{"compound": "NbPt", "space_group": "No. 10", "method": "SCAN+rVV10", "volume [Å³/atom]": 15.7}
{"compound": "BaLaAgSe₂S", "space_group": "No. 63", "system": "vacancy on the S sublattice", "method": "r2SCAN+rVV10 with HSE06 band edges", "remark": "further charges may be stable", "ε(2+/0) − Ev [eV]": 0.95, "Ec − ε(2+/0) [eV]": 1.36}
{"compound": "K₂C₆F", "space_group": "No. 164", "method": "DFT-r2SCAN", "formation enthalpy [eV per atom]": -0.66}
{"compound": "CuGaRhO₄", "space_group": "No. 91", "method": "DFT-r2SCAN", "remark": "may be too low, without LO-TO splitting", "highest phonon frequency ω_max [1/cm]": 624}
{"compound": "TaSe₄", "space_group": "No. 124", "method": "DFT-r2SCAN", "lowest zone-center optical phonon frequency (negative if imaginary) [1/cm]": 96.75}
{"compound": "trigonal Sc₂C(0001)/cubic Al(111) junction", "method": "r2SCAN+rVV10", "work of separation W_sep [J m⁻²]": 2.45, "shortest film–substrate distance [Å]": 2.86, "ΔΦ (Sc₂C relative to Al) [eV]": 0.245}
{"compound": "Bi₃O₄F", "space_group": "No. 13", "method": "DFT-r2SCAN", "hole effective mass at 4° from the c axis [m_0]": 1.2, "hole mass along the b-axis [m_0]": 3.3, "hole effective mass mh* at 4° from the (100) normal [m_0]": 7.5}
{"compound": "ScMoB₃", "space_group": "No. 63", "method": "DFT-r2SCAN", "remark": "metallic, and in good metals electrons carry most of the heat", "bulk-to-shear modulus ratio": 1.12, "speed of sound (longitudinal) [km/s]": 9.73, "vt [km/s]": 6.22, "vm [km/s]": 6.83, "Debye characteristic temperature [K]": 946, "lower limit of lattice thermal conductivity [W/(m K)]": 2.7}
{"compound": "Cd3Zn2TeSe4", "space_group": "Imm2", "method": "r2SCAN+rVV10", "hydrostatic pressure coefficient of the energy gap [meV/GPa]": 34.9, "calculated V(dE_g/dV) [eV]": -1.90, "calculated slope of the minimum direct gap vs. ln(V/V0) [eV]": -1.92, "bulk modulus [GPa]": 54.6}
{"compound": "GaCrMo2O8", "space_group": "Immm", "method": "r2SCAN+U", "energy relative to competing phases [meV per atom]": 6}
{"compound": "CaZn₂(O₂)(PO₄)₂", "space_group": "No. 15", "method": "DFT-r2SCAN", "magnetic moment per atom [μB/atom]": 0.00}
{"compound": "Ag₃SbSe₂S₂", "space_group": "No. 5", "method": "r2SCAN with spin–orbit coupling", "remark": "The undoped crystal's own electrons and holes change the coefficient by 10 μV/K or more up to 10¹⁸ per cm³ at 600 K and up to 10¹⁹ at 900 K, and the second set's often at heavier doping and lower temperature too. Those values, of which some even have their sign reversed, hang on the gap, and on giving electrons and holes the same relaxation time. r2SCAN usually makes a gap too narrow. HSE06 gives these bands a gap of 1.07 eV", "300 K intrinsic carrier concentration [cm⁻³]": 1.2e+14, "600 K intrinsic carrier concentration [cm⁻³]": 1.1e+17, "900 K intrinsic carrier concentration [cm⁻³]": 1.7e+18}
{"compound": "K0.5Ag0.5TaO3/KTaO3 on K0.5Ag0.5TaO3(001)", "method": "a dielectric-dependent hybrid with spin–orbit coupling", "remark": "this method failed a lab check: barrier for electrons", "conduction band offset ΔEc (positive if lower in K₀.₅Ag₀.₅TaO₃) [eV]": -0.083}
{"compound": "CsRb₃K₄I₈", "space_group": "No. 166", "method": "r2SCAN+rVV10", "electric field gradient (EFG) Vzz at cesium nuclei [×10²¹ V/m²]": -1.34, "quadrupole asymmetry parameter for cesium": 0.00, "absolute value of the nuclear quadrupole coupling constant of cesium [MHz]": 0.111, "maximum cesium nuclear quadrupole resonance (NQR) frequency [MHz]": 0.024, "electric field gradient (EFG) Vzz at rubidium nuclei [×10²¹ V/m²]": -0.85, "quadrupole asymmetry parameter for rubidium": 0.55}
{"compound": "La₂Rh₃IrGe₄", "space_group": "No. 115", "method": "DFT-r2SCAN", "dip position in the reflection spectrum [nm]": 540, "minimum reflectance of the dip [%]": 42}
{"compound": "AgAl₃As₂Te₂", "space_group": "No. 115", "system": "Sr incorporated on the Ag sublattice, growth conditions most conducive to defect formation", "method": "r2SCAN+rVV10 with HSE06 band edges", "formation energy for EF in the middle of the band gap [eV]": 2.08}
{"compound": "Cs₄RbKBi₂", "space_group": "No. 174", "method": "DFT-r2SCAN", "formation enthalpy [eV per atom]": -0.51}
{"compound": "AgCN₄H₄", "space_group": "No. 2", "system": "conduction electrons", "method": "r2SCAN with spin–orbit coupling", "S (900 K, doping 1e+18 cm⁻³) [uV/K]": -752, "S (900 K, doping 1e+19 cm⁻³) [uV/K]": -554, "S (900 K, doping 1e+20 cm⁻³) [uV/K]": -357, "S (900 K, doping 1e+21 cm⁻³) [uV/K]": -167}
{"compound": "cubic Pt(100)/orthorhombic FeB(001) junction, fit 2", "method": "r2SCAN+rVV10", "work of separation W_sep [J m⁻²]": 5.29, "shortest film–substrate distance [Å]": 2.04, "ΔΦ (Pt relative to FeB) [eV]": 1.08}
{"compound": "La₂C₂F", "space_group": "No. 15", "method": "DFT-r2SCAN", "electric field gradient (EFG) Vzz at fluorine nuclei [×10²¹ V/m²]": -1.60, "quadrupole asymmetry parameter for fluorine": 0.53}
{"compound": "H₂MnP₂O₇", "space_group": "No. 15", "method": "DFT-HSE06", "calculated maximum bandgap in the neighbourhood of the Fermi energy [eV]": 5.546, "calculated electronic gap between occupied and empty levels [eV]": 5.546, "largest atomic spin magnetic moment [μB]": 4.399}
{"compound": "RhTe₆I₃", "space_group": "No. 167", "method": "r2SCAN+rVV10 and r2SCAN", "electron Fröhlich coupling constant": 0.604, "electron polaron binding energy [meV]": 8.8, "conduction-band polaron mass [m_0]": 0.29, "⟨ħω_LO⟩ [meV]": 14}
{"compound": "h-BN", "space_group": "P63/mmc", "system": "interstitial H next to interstitial H", "method": "DFT-HSE06", "remark": "H_i–H_i(+2) is lower with its parts further apart", "binding energy for EF at the VBM (energy released on pairing) [eV]": -1.04}
{"compound": "TlCuPuS3", "space_group": "Cmcm", "method": "r2SCAN shifted to the HSE06 gap", "calculated offset of the absorption onset above the band gap [eV]": 0.73, "energy at which direct absorption first reaches 10 per micrometre [eV]": 1.81, "absorption coefficient at 589 nm from direct transitions [per μm]": 21, "ideal solar cell efficiency for a 0.5 μm thick absorber with direct absorption only [%]": 14.1}
{"compound": "V₄MoS₈", "space_group": "No. 194", "method": "DFT-r2SCAN", "V–S nearest-neighbor distance [Å]": 2.32, "Mo–S nearest-neighbor distance [Å]": 2.43}
{"compound": "FrNa₂AsS₄", "space_group": "No. 121", "method": "r2SCAN+rVV10", "electron effective mass [m_0]": 0.90}
{"compound": "In₂GeS₄", "space_group": "No. 62", "method": "r2SCAN with spin–orbit coupling", "valence-band spin splitting [meV]": 0.00, "VB spin-splitting coefficient α [eV Å]": 0.00, "spin-splitting energy ΔE (CB) [meV]": 0.00, "conduction band spin splitting parameter αc [eV Å]": 0.00}
{"compound": "SrLaPd₅Ge₂", "space_group": "No. 123", "method": "DFT-r2SCAN", "g(EF) [per eV per atom]": 0.61}
{"compound": "C₅FeO₅", "space_group": "No. 15", "method": "PET-OMAD-S+D3(BJ) (machine-learned potential)", "lowest zone-center optical phonon frequency (negative if imaginary) [1/cm]": 41.64}
{"compound": "ZnNiP₄O₁₂", "space_group": "No. 15", "method": "r2SCAN+U", "second-order elastic constant C44 [GPa]": 60.6, "second-order elastic constant C55 [GPa]": 42.3, "second-order elastic constant C66 [GPa]": 47.2, "second-order elastic constant C15 [GPa]": 0.6, "second-order elastic constant C25 [GPa]": -2.1, "second-order elastic constant C35 [GPa]": 1.5}
{"compound": "Ca₃Ga₂P₄", "space_group": "No. 15", "method": "HSE06 with spin–orbit coupling", "intrinsic Seebeck coefficient along the direction of highest electrical conductivity at 900 K [uV/K]": 656, "thermopower S at 900 K (undoped, direction of second-highest electrical conductivity) [uV/K]": 115, "undoped Seebeck coefficient along the third-best conducting direction at 900 K [uV/K]": 292}
{"compound": "Mg₃Sn", "space_group": "No. 194", "method": "DFT-r2SCAN", "formation enthalpy [eV per atom]": -0.11}